| compound | system | theory | remark | result | expt. |
|---|---|---|---|---|---|
| Rh(111)/rhombohedral perovskite-structured LaAlO₃(101̄0) interface | - | r2SCAN+rVV10 with HSE06 band edges | - | Schottky barrier Φ_n 2.44 eV | - |
| Ag(001)/zircon-structured HfSiO₄(100) interface | - | r2SCAN+rVV10 with HSE06 band edges | - | Schottky barrier Φ_n 2.58 eV | - |
| a-Hf₀.₇La₀.₃O₁.₅₉N₀.₁₈/4H-SiC insulator-semiconductor interface | - | r2SCAN with hybrid band edges | a learned potential made the glass; this method failed a lab check: barrier for electrons | conduction band offset (Hf₀.₇La₀.₃O₁.₅₉N₀.₁₈ relative to 4H-SiC) 0.533 eV | - |
| AlGaAs₂(001)/CaBi₂ interface | - | r2SCAN with HSE06 band edges | this method failed its lab check | Schottky barrier Φ_n 1.06 eV; Schottky barrier Φ_p 0.68 eV | - |
| AlN(0001)/Au interface | - | r2SCAN with HSE06 band edges | this method failed its lab check | Schottky barrier Φ_n 2.84 eV; Schottky barrier Φ_p 2.77 eV | - |
| Rh(111) on CaCO3(10−14) (calcite structure) | - | r2SCAN+rVV10 with HSE06 band edges | - | Schottky barrier Φ_n 3.92 eV | - |
| a-Ho₀.₉Ga₀.₁O₁.₅/GaN insulator-semiconductor interface | - | r2SCAN with hybrid band edges | a learned potential made the glass; this method failed a lab check: barrier for electrons; 4f levels left out | conduction band offset (Ho₀.₉Ga₀.₁O₁.₅ relative to GaN) 1.408 eV | - |
| Cd on Si(111) | - | r2SCAN with HSE06 band edges | - | Schottky barrier Φ_n 0.826 eV; Schottky barrier Φ_p 0.293 eV | Cd on Si: Schottky barrier for electrons = 0.78 eV (n-type Si, electrochemically deposited polycrystalline metal, I-V) |
| Sc_Ni at the NiSi(100)/Si(111) interface | impurity sheet density 1.3×10¹⁴ cm⁻² | r2SCAN | another sort of site lies lower; an idealized interface; this method failed its lab check | electron barrier height 0.36 eV; p-type SBH 0.41 eV | - |
| TiAl(101)/zircon-structured ScPO₄(100) interface | - | r2SCAN+rVV10 with HSE06 band edges | - | Schottky barrier Φ_n 1.87 eV | - |
| N-terminated diamond(110)/CoSi₂ interface | - | r2SCAN with HSE06 band edges | this method failed its lab check | Schottky barrier Φ_n 2.68 eV; Schottky barrier Φ_p 2.62 eV | - |
| ZnO(0001)/TiRu interface | - | r2SCAN with HSE06 band edges | this method failed its lab check | Schottky barrier Φ_n -1.13 eV; Schottky barrier Φ_p 3.63 eV | - |